DFT results

PET-OMat-S (machine-learned potential) gives NaGaO2 [I-42d] a unit-cell volume of 216.4 Å³ and a number of formula units Z of 4.
r2SCAN+D3(BJ) predicts that Cd1 Mg1 Te2 [R3m, No. 160] has a unit cell volume (hexagonal axes, 12 atoms) of 406.6 Å³.
PET-OMat (a learned potential that was trained on PBE), at its own relaxed structure and not DFT's predicts that Os2Si3 [Pbcn] has a unit cell volume of 571.2 Å³ and a number of formula units Z of 8.
r2SCAN+rVV10 gives As1 Bi3 [R-3m, No. 166] a unit cell volume (hexagonal axes, 24 atoms) of 763.0 Å³ and a volume per atom of 31.79 Å³.
r2SCAN+rVV10 predicts that RaSnS2 [P21/c] has a volume of the unit cell (Z = 4) of 489.6 Å³.
PBE predicts that ZnSiCl6 [R-3] has a cell volume (hexagonal axes) of 516.1 Å³, a number of formula units Z of 3 and a volume per atom of 21.50 Å³.
PET-MAD-S 1.6+D3(BJ) (machine-learned potential) predicts that W2ZrS5Te [Cm] has a unit cell volume (18 atoms) of 377.1 Å³ and a volume per atom of 20.95 Å³.
r2SCAN predicts that Cu1 N2 Nb1 [R-3m, No. 166] has a volume of the conventional unit cell (hexagonal axes, 12 atoms) of 148.6 Å³.
r2SCAN predicts that Ga3 La1 Rh2 [P6/mmm, No. 191] has a unit cell volume of 107.3 Å³ and a number of formula units Z of 1.
HSE06 gives C6 Hf3 N2 V4 Zr1 [Pm, No. 6] a unit-cell volume (16 atoms) of 166.7 Å³.
LDA gives B2 nickel beryllide a unit cell volume (2 atoms) of 16.69 Å³.
PBE predicts that Ga1 N3 Sc2 [Immm, No. 71] has a cell volume V of 132.3 Å³ and a number of formula units Z of 2.